Simulation summary

## SeTeV6 (space group P3, #143)
PET-OMAD-S (machine-learned potential) results
cell volume: 324.9 Å³
number of formula units Z: 3

## Al2Si4Ti3 (space group Amm2, #38)
r2SCAN results
conventional cell volume: 528.5 Å³
number of atoms in the cell: 36

## Sc4TiMnNi6 (space group P-3m1)
PBEsol results
unit cell volume (12 atoms): 168.0 Å³

## COTi2 (space group P-3m1, #164)
r2SCAN results
cell volume V: 119.8 Å³
number of formula units Z: 3
volume per atom: 9.986 Å³

## L12 Pd3Y (space group Pm-3m, #221)
r²SCANh results
cell volume (4 atoms): 68.32 Å³
volume per atom: 17.08 Å³

## ordered GaSb0.25As0.75 (space group P-43m, #215)
SCAN results
cell volume: 193.9 Å³
number of atoms in the cell: 8

## Cs2F4KRb (space group P2/m, #10)
PET-MAD-S 1.6+D3(BJ) (machine-learned potential) results
unit-cell volume: 186.2 Å³
number of formula units Z: 1

## Al2Ga3InP6 (space group Cm, #8)
PET-OMAD-S (machine-learned potential) results
unit cell volume: 505.5 Å³
number of atoms in the cell: 24
volume per atom: 21.06 Å³

## ordered CrSeCl0.5I0.5 (space group Pmm2, #25)
rVV10 results
volume of the unit cell: 148.5 Å³
number of atoms in the cell: 6
volume per atom: 24.74 Å³

## Ag2PdSn (space group F-43m)
r2SCAN results
cell volume (16 atoms): 282.9 Å³

## Br8PuTl2U (space group P2/m, #10)
r²SCAN+U results
volume of the unit cell: 477.5 Å³
number of formula units Z: 1
volume per atom: 39.79 Å³

## ordered Cd1.5Hg0.5BeTe3 (space group P3m1, #156)
SevenNet-0+D3(BJ) (machine-learned potential) results
cell volume (12 atoms): 358.0 Å³